Calculated properties

Within HSE06, Fe₇Co₂Al₃ intermetallic (Immm) (Immm ordering, 67% unlike pairs) (remark: doubtful: it includes the strain energy of another functional's geometry) is found to have a ΔH_f of -0.1 eV atom⁻¹.

Fm-3m SrF2(110) on Pbcm CaNb2O4(100) was studied in r2SCAN+rVV10 with HSE06 band edges, where its VBO (film − the substrate) equals -6.33 eV and its CBO (film − the substrate) equals 0.651 eV.

The (11-20) surface plane of Co₃NiCu₂ intermetallic (P-6m2) (slab thickness = 4.9 Å) was studied in r²SCAN, where its mean nearest-neighbour distance equals 2.379 Å, its slab thickness between the outermost nuclei equals 3.635 Å and its shortest interatomic distance equals 2.356 Å.

lanthanum aluminum chromium sulfide (La₃AlCrS₇) (P2₁) was studied in r2SCAN and PBEsol+U (remark: signs depend on the cell's orientation), where its piezoelectric matrix element e34 (stress-charge form) equals 0.11 C m⁻² and its piezoelectric matrix element e36 (stress-charge form) equals -0.06 C m⁻².